compound & space group & case & experiment & theory & remark & computed band gap [eV] \\
\hline
C4H8Cl2NpO3 & C2/c & - & - & r2SCAN+rVV10 & - & 1.17 \\
hexagonal Y$_6$RuGa$_2$(10$\bar{1}$0) & P$\bar{6}$2m, hexagonal & 20.0 Å thin film & - & HSE06 & - & 0.00 \\
orthorhombic CsLiMg$_3$Bi$_2$Se & Aem2, orthorhombic & - & - & DD-r2SCANH with spin-orbit coupling & - & 1.68 \\
cubic CsNa$_2$Sb & Fm$\bar{3}$m, cubic & - & - & PBE0-1/3 & - & 2.33 \\
LaPdGa6 & P4/mmm & - & - & r²SCAN & - & 0.00 \\
ferroelectric lithium tantalate & - & - & band gap = 4.7 eV & RS-DDH & - & 5.53 \\
trigonal Ba$_3$Al$_2$ & P$\bar{3}$m1, trigonal & - & - & HSE06 & - & 0.00 \\
Ba4FeNbO8 & P21/c & - & - & r2SCAN+U & - & 2.96 \\
tetragonal Ce$_2$NiO$_2$Se$_2$ & P$\bar{4}$m2, tetragonal & - & - & r²SCAN & - & 0.00 \\
orthorhombic Hf$_3$PdPt$_2$Zn$_2$Al & Amm2, orthorhombic & - & - & r²SCAN & - & 0.00 \\
tetragonal BaZnAsF & P4/nmm, tetragonal & - & - & DD-r2SCANH with spin-orbit coupling & - & 1.20 \\
trigonal CsGaUBr$_6$ & P$\bar{3}$1c, trigonal & - & - & r2SCAN+U & - & 1.47 \\
orthorhombic Li$_2$In$_2$AlGe$_2$As & Imm2, orthorhombic & - & - & HSE06 & - & 0.66 \\
Rb2BaCaCl6 & P21/c & - & - & HSE06 & - & 6.78 \\
rhombohedral AgBi$_2$PdO$_6$ & R3, rhombohedral & - & - & HSE06 & - & 0.55 \\
orthorhombic CuSnSb$_2$ & Cmmm, orthorhombic & - & - & r²SCAN & - & 0.00 \\
rhombohedral GeSb$_2$PTeI$_3$ & R3m, rhombohedral & - & - & HSE06 & without spin-orbit coupling & 0.60 \\
rhombohedral Hg$_3$ZnSTe$_3$ & R3m, rhombohedral & - & - & PBEsol & - & 0.00 \\
orthorhombic Al$_3$SbTe$_3$ & Pmn2$_1$, orthorhombic & - & - & HSE06 & - & 1.65 \\
tetragonal Mg$_2$SSe & P$\bar{4}$m2, tetragonal & - & - & rSCAN & - & 1.23 \\
orthorhombic calcium sulfite & Ama2, orthorhombic & - & - & HSE06 & - & 6.32 \\
monoclinic Na$_2$RuO$_3$ & C2/m, monoclinic & - & - & HSE06 & - & 2.14 \\
orthorhombic K$_2$MgTe$_2$ & Ibam, orthorhombic & - & - & HSE06 & - & 3.26 \\
orthorhombic BaCaTi$_2$O$_6$ & Pmm2, orthorhombic & - & - & HSE06 & - & 3.78 \\